DFT results

1. RbPrIn₂Br₆ [R3, rhombohedral]: r²SCAN+rVV10 conventional cell volume (hexagonal axes) 1137 Å³, number of formula units Z 3
2. Sr₄CoPd₄P₅ [Cmcm, orthorhombic]: DFT-PBE conventional cell volume 1130 Å³, number of formula units Z 4, volume per atom 20.17 Å³
3. OsAsSe [P2₁/c, monoclinic]: PBEsol+U conventional cell volume 211.4 Å³, number of formula units Z 4
4. Sr₅CaGe₂O₂ [I4/mmm, tetragonal]: r²SCANh conventional cell volume (20 atoms) 496.1 Å³
5. SrNiF₄ [Cmcm, orthorhombic]: r²SCAN+U conventional cell volume 328.3 Å³, number of atoms in the cell 24, volume per atom 13.68 Å³
6. Ba₄Zn₄SiGePb₂ [Imm2, orthorhombic]: SG4 conventional cell volume (24 atoms) 698.4 Å³
7. CsRbPdF₄ [Pmmm, orthorhombic]: SevenNet-l3i5 (machine-learned potential) conventional cell volume 170.1 Å³, number of atoms in the cell 7, volume per atom 24.30 Å³
8. IrAg [Pm3̄m, cubic]: DFT-PBEsol conventional cell volume 30.41 Å³, number of formula units Z 1